Computed values

Within r2SCAN, monoclinic tungsten trioxide (space group P2_1/c, no. 14) is found to have a cell volume of 430.1 Å³ and a number of atoms in the cell of 32.
Within r2SCAN, Hf2AsP (space group R3m, no. 160) is found to have a volume of the conventional unit cell (hexagonal axes, 12 atoms) of 225.0 Å³.
Mn2FeSi (space group F-43m) was studied in PET-OMat-S (machine-learned potential) (remark: not the ground state), where its unit cell volume (16 atoms) equals 175.8 Å³.
Within r2SCAN, Pt4Cu3Al3 (space group P3m1) is found to have a conventional cell volume (10 atoms) of 154.0 Å³.
Within PET-MAD-S 1.6 (machine-learned potential), hcp aluminum is found to have a unit cell volume of 32.02 Å³ and a number of atoms in the cell of 2.
Al2Sc3N5 (space group I4/mmm, no. 139) was studied in vdW-DF2, where its cell volume (20 atoms) equals 221.1 Å³.
Ta2MoN3 (space group P-62m) was studied in r2SCAN+SOC, where its unit cell volume (6 atoms) equals 67.01 Å³.
Within HSEsol, CsErZnSe3 (space group Cmcm) is found to have a conventional cell volume (Z = 4) of 695.3 Å³.
MoBa3O6 (space group C2/m, no. 12) was studied in PBEsol, where its unit cell volume (20 atoms) equals 329.2 Å³.
Within PBEsol, Zn3NiY (space group P2_1/m, no. 11) is found to have a volume of the conventional unit cell of 163.4 Å³ and a number of atoms in the cell of 10.
Pb2SeS (space group P4/mmm, no. 123) was studied in r2SCAN, where its cell volume equals 112.6 Å³ and its number of formula units Z equals 1.
Within optB88-vdW, PtSnTiS6 (space group P3m1, no. 156) is found to have a cell volume V (9 atoms) of 186.7 Å³ and a volume per atom of 20.75 Å³.
Within r2SCAN, ScLiSe2 (space group I-42d, no. 122) is found to have a unit-cell volume (16 atoms) of 423.7 Å³.
Within rev-vdW-DF2, phosphorus (space group R-3m, no. 166) is found to have a volume of the unit cell (hexagonal axes) of 216.9 Å³ and a number of atoms in the cell of 12.
MgTeO4 (space group P2/c) was studied in PET-OMat-S+D3(BJ) (machine-learned potential), where its unit cell volume (Z = 2) equals 134.0 Å³.
Ta (space group Pm-3n) was studied in EAM (force field), where its cell volume V equals 148.4 Å³, its number of atoms in the cell equals 8 and its volume per atom equals 18.55 Å³.
Si2STe3 (space group Cm) was studied in SCAN+rVV10, where its unit cell volume equals 396.4 Å³, its number of formula units Z equals 2 and its volume per atom equals 33.03 Å³.
Within r2SCAN+rVV10, monticellite (CaMgSiO4) (space group Pnma) is found to have a volume of the conventional unit cell (Z = 4) of 336.8 Å³ and a volume per atom of 12.03 Å³.
Within r2SCAN, WZrCaN4 (space group P-1, no. 2) is found to have a volume of the conventional unit cell of 205.5 Å³ and a number of atoms in the cell of 14.
Within Stillinger-Weber (force field), HgCd3Te4 (space group P-43m, no. 215) is found to have a unit-cell volume of 271.3 Å³ and a number of atoms in the cell of 8.
Ca4Se3 (space group R-3m, no. 166) was studied in r2SCAN, where its conventional cell volume (hexagonal axes, Z = 3) equals 611.6 Å³ and its volume per atom equals 29.12 Å³.
Within HSE06, ThTi2O6 (space group C2/c) is found to have a cell volume V (Z = 4) of 434.5 Å³.
silver (space group R-3m, no. 166) was studied in EAM (force field), where its cell volume V (hexagonal axes, 9 atoms) equals 153.9 Å³.
RbK2PS4 (space group I-42m, no. 121) was studied in PET-OMat-S (machine-learned potential), where its unit cell volume (16 atoms) equals 515.6 Å³.
Mo2RhNi5 (space group Amm2) was studied in PET-OMat-S (machine-learned potential), where its unit-cell volume equals 196.6 Å³ and its number of atoms in the cell equals 16.
MoW2Si6 (space group C222, no. 21) was studied in PBE, where its unit-cell volume equals 244.7 Å³ and its number of atoms in the cell equals 18.
Within HSEsol, vacancy-ordered double perovskite rubidium hexaiodopalladate is found to have a unit cell volume (36 atoms) of 1385 Å³ and a volume per atom of 38.46 Å³.
Ta3NbAs4Se4 (space group Pm) was studied in MACE-MPA-0 (machine-learned potential) (remark: doubtful: it relaxed to a cell whose proportions differ from the given one's by over 8%), where its unit-cell volume equals 230.6 Å³ and its number of formula units Z equals 1.
GaFeLi2O4 (space group P2/m, no. 10) was studied in r2SCAN, where its volume of the conventional unit cell equals 71.60 Å³ and its number of formula units Z equals 1.
Within r2SCAN, In2Pt3Pd3 (space group Pmmm, no. 47) is found to have a cell volume of 128.6 Å³ and a number of atoms in the cell of 8.
Within OFR2, Pt3Al (space group Pm-3m) is found to have a conventional cell volume (Z = 1) of 58.30 Å³.
Within r2SCAN, ZnLi2SiTe4 (space group I-42m, no. 121) is found to have a unit-cell volume of 462.9 Å³ and a number of atoms in the cell of 16.